[r²SCAN] amorphous Fe85B10C5 (remark: a learned potential made the glass; some cells are partly ordered): vibrational entropy at 300 K = 3.18 k_B per atom, zero-point energy = 45.2 meV/atom
[r²SCAN] GaAgCu6 [P-6m2, No. 187]: energy above hull = 51 meV/atom, cohesive energy = 3.64 eV/atom, states at Fermi level = 0.24 per eV per atom, unenhanced Sommerfeld coefficient = 4.56 mJ/(mol K²), density = 9.24 g/cm³
[r²SCAN] Sc3Pt5 [Cmmm]: energy above hull = 30 meV/atom, cohesive energy = 6.27 eV/atom, states at Fermi level = 0.45 per eV per atom, unenhanced Sommerfeld coefficient = 8.48 mJ/(mol K²), density = 13.8 g/cm³, formation energy with spin-orbit coupling = -1.180 eV/atom
[r2SCAN, quasi-harmonic to first order, at constant pressure, with the electrons' part, if any] Sn3BaO4 [P-62c, No. 190]: heat capacity at constant pressure at 300 K by r2SCAN = 173.6 J/(mol K)
[r²SCAN] ordered CaRh2Sb1.5As0.5 [P-4m2, No. 115]: energy above hull = 64 meV/atom, cohesive energy = 4.39 eV/atom, states at Fermi level = 0.56 per eV per atom, unenhanced Sommerfeld coefficient = 6.55 mJ/(mol K²), density = 7.55 g/cm³, formation energy with spin-orbit coupling = -0.742 eV/atom
[r2SCAN+rVV10] Rb3TlNp2Te6 [C2/m]: energy above hull = 39 meV/atom, cohesive energy = 3.62 eV/atom, states at Fermi level = 0.26 per eV per atom, unenhanced Sommerfeld coefficient = 7.3 mJ/(mol K²), density = 6.07 g/cm³, formation energy with spin-orbit coupling = -1.117 eV/atom
[r²SCAN] Sc7PS5 [Cmcm]: energy above hull = 23 meV/atom, cohesive energy = 5.46 eV/atom, states at Fermi level = 0.47 per eV per atom, unenhanced Sommerfeld coefficient = 14.3 mJ/(mol K²), density = 3.56 g/cm³
[r²SCAN] Cr2AlAg2S6 [C2/m, No. 12]: vibrational entropy (50 K) = 44 J/(mol K), vibrational entropy (100 K) = 108 J/(mol K), vibrational entropy (200 K) = 228 J/(mol K), vibrational entropy (298 K) = 320 J/(mol K), vibrational entropy (600 K) = 499 J/(mol K), vibrational entropy (1000 K) = 637 J/(mol K)
[a learned potential, harmonic, at constant volume, without any electrons' part, on a structure that the potential relaxed and DFT didn't] Pb13Ga2Y5 [P4/mmm, No. 123], element: Y: harmonic heat capacity at 298 K by a learned potential = 492 J/(mol K)
[r²SCAN] GaNb4GeC2 [P-6m2, No. 187]: energy above hull = 16 meV/atom, cohesive energy = 6.55 eV/atom, states at Fermi level = 0.34 per eV per atom, unenhanced Sommerfeld coefficient = 6.48 mJ/(mol K²), density = 7.75 g/cm³
[r²SCAN] Y2MnPd3Si4 [P-4m2]: energy above hull = 0.0 meV/atom, cohesive energy = 5.14 eV/atom, states at Fermi level = 0.40 per eV per atom, unenhanced Sommerfeld coefficient = 9.5 mJ/(mol K²), density = 6.50 g/cm³
[PET-MAD, harmonic, at constant volume, on a structure that the potential relaxed and DFT didn't] ScGa2N3 [Imm2]: harmonic heat capacity at 298 K by a learned potential = 108.6 J/(mol K)
[r2SCAN, harmonic, at constant volume] Bi3AgO6 [P21/c, No. 14]: harmonic heat capacity at 298 K by r2SCAN = 214 J/(mol K)
[PBEsol] hcp Sr: entropy at 298.15 K = 54.62 J/(mol K); vs experiment: Sr (Fm-3m): standard entropy 52 J/(mol K) (298 K)
[PBEsol+DMFT] Pt3Ru5 [P-6m2, No. 187]: electronic heat capacity coefficient γ = 23.696 mJ/(mol K²)
[r²SCAN] Pd9Mn7 [I4/mmm, No. 139]: volume at 300 K = 14.96 Å³/atom, density at 300 K = 9.31 g/cm³, static bulk modulus = 145 GPa, bulk modulus at 0 K = 142 GPa, bulk modulus at 300 K = 137 GPa, heat capacity at constant pressure at 300 K = 392 J/(mol K)
[r2SCAN+rVV10] amorphous SiO2-Nb2O5-Ta2O5-PbO (23.7 mol% Nb2O5, 20.1 mol% Ta2O5 and 7.2 mol% PbO, balance SiO2) (remark: a learned potential made the glass): vibrational entropy at 300 K = 2.26 k_B per atom, zero-point energy = 81.1 meV/atom
[r2SCAN+rVV10] hexagonal BaBr2 [P-62m]: isochoric heat capacity (50 K) = 45.3 J/(mol K), isochoric heat capacity (100 K) = 64.8 J/(mol K), isochoric heat capacity (200 K) = 72.0 J/(mol K), isochoric heat capacity (298 K) = 73.5 J/(mol K), isochoric heat capacity (600 K) = 74.4 J/(mol K), isochoric heat capacity (1000 K) = 74.7 J/(mol K); vs experiment: BaBr2 (Pnma): heat capacity 77 J/(mol K) (298 K)
[PBEsol+DMFT] Ta3Co3Al2 [R32]: electronic heat capacity coefficient γ = 18.008 mJ/(mol K²)
[PBEsol+DMFT] WCrZr10 [P-1, No. 2]: electronic heat capacity coefficient γ = 42.55 mJ/(mol K²)
[a learned potential, harmonic, on a structure that the potential relaxed and DFT didn't] ordered Hf0.75Zr0.25C [Pm-3m, No. 221], element: Hf: ratio of the lowest phonon gap's upper edge to its lower (1 if there is no gap) by a learned potential = 1.45, zero-point energy by a learned potential = 69.0 meV per atom, vibrational entropy at 298 K by a learned potential = 37.6 J/(mol K), mean frequency of Hf's vibrations by a learned potential = 160 cm⁻¹, root-mean-square displacement of Hf along one axis at 298 K by a learned potential = 0.046 Å
[r2SCAN+U] DyCrTeO6 [P-31c]: isochoric heat capacity (50 K) = 22.5 J/(mol K), isochoric heat capacity (100 K) = 59.4 J/(mol K), isochoric heat capacity (200 K) = 123.3 J/(mol K), isochoric heat capacity (298 K) = 162.9 J/(mol K), isochoric heat capacity (600 K) = 205.2 J/(mol K), isochoric heat capacity (1000 K) = 216.9 J/(mol K)
[PBEsol+DMFT] Ni2PTe2 [P63/mmc, No. 194], sheet, 2-layer stack: electronic heat capacity coefficient γ = 7.005 mJ/(mol K²)
[a learned potential, quasi-harmonic to first order, at constant pressure, without any electrons' part, on a structure that the potential relaxed and DFT didn't] AlZr4N2 [Cmcm, No. 63]: heat capacity at constant pressure at 300 K by a learned potential = 148.4 J/(mol K)
[PBEsol+DMFT] GaNiPtLi [F-43m, No. 216]: electronic heat capacity coefficient γ = 5.900 mJ/(mol K²)
[r2SCAN+rVV10] NbAg3Te2S2 [Cmm2, No. 35]: isochoric heat capacity (50 K) = 80.0 J/(mol K), isochoric heat capacity (100 K) = 134.4 J/(mol K), isochoric heat capacity (200 K) = 175.2 J/(mol K), isochoric heat capacity (298 K) = 187.2 J/(mol K), isochoric heat capacity (600 K) = 196.0 J/(mol K), isochoric heat capacity (1000 K) = 198.4 J/(mol K)
[PBEsol+DMFT] Nb8Pd, (001) film, about 14 Å thick ({110} on the underlying cubic axes), with Ta for the outermost Nb: electronic heat capacity coefficient γ = 23.031 mJ/(mol K²)
[r²SCAN] Mn3NiRh4 [Pmmm]: energy above hull = 15 meV/atom, cohesive energy = 4.82 eV/atom, states at Fermi level = 0.89 per eV per atom, unenhanced Sommerfeld coefficient = 16.80 mJ/(mol K²), density = 9.95 g/cm³
[r²SCAN] AlZn4La5 [P4/mmm, No. 123]: energy above hull = 19 meV/atom, cohesive energy = 3.25 eV/atom, states at Fermi level = 1.02 per eV per atom, unenhanced Sommerfeld coefficient = 24.0 mJ/(mol K²), density = 6.11 g/cm³
[r²SCAN] Am2ON [R-3m, No. 166]: energy above hull = 0.0 meV/atom, cohesive energy = 5.16 eV/atom, states at Fermi level = 0.62 per eV per atom, unenhanced Sommerfeld coefficient = 5.88 mJ/(mol K²), density = 13.43 g/cm³, formation energy with spin-orbit coupling = -2.148 eV/atom
[r²SCAN] RhCu11 [C2/m]: energy above hull = 4 meV/atom, cohesive energy = 4.02 eV/atom, states at Fermi level = 0.38 per eV per atom, unenhanced Sommerfeld coefficient = 10.7 mJ/(mol K²), density = 9.50 g/cm³
[r²SCAN] MnHf2Si2 [C2/m, No. 12]: energy above hull = 42 meV/atom, cohesive energy = 5.79 eV/atom, states at Fermi level = 0.53 per eV per atom, unenhanced Sommerfeld coefficient = 6.25 mJ/(mol K²), density = 9.64 g/cm³, formation energy with spin-orbit coupling = -0.737 eV/atom